First-principles data

[PBEsol] NiRu2 (I4/mmm): volume of the conventional unit cell (6 atoms) = 74.97 Å³, volume per atom = 12.49 Å³
[PBE] BiAgP2S6 (P-1) (remark: it relaxed far from the starting structure): volume of the conventional unit cell = 495.2 Å³, number of atoms in the cell = 20
[PET-OMat-S (machine-learned potential)] NiZrGe2 (Pmn2_1): volume of the conventional unit cell (8 atoms) = 132.5 Å³
[r2SCAN+U+rVV10] Mo4Ni3O15 (Cc): volume of the conventional unit cell = 939.0 Å³, number of atoms in the cell = 88
[BEEF-vdW] Co4Si3Ge (Cm): volume of the conventional unit cell = 197.2 Å³, number of formula units Z = 2
[PBEsol] InCuPdHf (F-43m): volume of the conventional unit cell (16 atoms) = 263.9 Å³
[PBE+U] PbTiCa2O6 (Fm-3m): volume of the conventional unit cell (Z = 4) = 537.4 Å³, volume per atom = 13.43 Å³
[r2SCAN] Al5Ir (I4/mcm): volume of the conventional unit cell = 398.4 Å³, number of atoms in the cell = 24
[r2SCAN] Nb2Sn2O7 (C2/m): volume of the conventional unit cell (Z = 2) = 313.6 Å³
[vdW-DF2] SnHfS2Se2 (P2/m): volume of the conventional unit cell (6 atoms) = 163.9 Å³
[HSE06] GaHfSc2 (P4/mmm): volume of the conventional unit cell (4 atoms) = 84.83 Å³
[LDA] Au2CaBaSb2 (P-3m1): volume of the conventional unit cell (6 atoms) = 155.5 Å³
[r2SCAN+rVV10] As2TeSe6 (C2/m): volume of the conventional unit cell = 437.2 Å³, number of atoms in the cell = 18, volume per atom = 24.29 Å³
[r2SCAN] Mg2SrP2 (P-3m1): volume of the conventional unit cell (Z = 1) = 116.1 Å³
[PET-OMat-S (machine-learned potential)] CuAl (Pnma): volume of the conventional unit cell (Z = 4) = 112.4 Å³, volume per atom = 14.06 Å³
[r2SCAN] tetragonal tin monophosphide: volume of the conventional unit cell (Z = 2) = 89.60 Å³
[r2SCAN+D3(BJ)] Sn2ZrHf2Te10 (P-3m1): volume of the conventional unit cell = 475.1 Å³, number of atoms in the cell = 15
[r2SCAN+rVV10] Be(IO3)2 (C2/c): volume of the conventional unit cell (Z = 4) = 528.8 Å³
[PBEsol] Ga5In3N5As3 (Pm): volume of the conventional unit cell (16 atoms) = 271.9 Å³
[r2SCAN+D4] langasite-type CTGS: volume of the conventional unit cell = 280.6 Å³, number of formula units Z = 1, volume per atom = 12.20 Å³
[LAK] Co3CuN (Pm-3m): volume of the conventional unit cell = 54.83 Å³, number of formula units Z = 1
[r2SCAN] titanium ditelluride (TiTe2) (Fd-3m): volume of the conventional unit cell = 1368 Å³, number of formula units Z = 16, volume per atom = 28.50 Å³
[optB88-vdW] VNbC (R3m): volume of the conventional unit cell (hexagonal axes, 9 atoms) = 115.0 Å³, volume per atom = 12.78 Å³
[r2SCAN] InLaOSe2 (P4/nmm): volume of the conventional unit cell (Z = 2) = 230.6 Å³
[PBEsol] AlNb3Hf2N6 (Amm2): volume of the conventional unit cell = 253.1 Å³, number of formula units Z = 2
[r2SCAN] La2CaS2F4 (I4/mmm): volume of the conventional unit cell = 310.3 Å³, number of atoms in the cell = 18
[PET-OMAD-S (machine-learned potential)] Ba10SbP7 (C2): volume of the conventional unit cell = 1172 Å³, number of formula units Z = 2
[PBE+D3(BJ)] Be4TeSe7 (F-43m): volume of the conventional unit cell = 1133 Å³, number of formula units Z = 4
[PW91] NaInO (P4/mmm): volume of the conventional unit cell = 53.06 Å³, number of formula units Z = 1
[r2SCAN+D4] bismuth arsenide (BiAs) (R3m): volume of the conventional unit cell (hexagonal axes) = 168.1 Å³, number of formula units Z = 3
[PBEsol] ScTlK2Br6 (Fm-3m): volume of the conventional unit cell = 1474 Å³, number of atoms in the cell = 40
[r2SCANh] Nb7TaSn8O28 (Cm): volume of the conventional unit cell = 1246 Å³, number of formula units Z = 2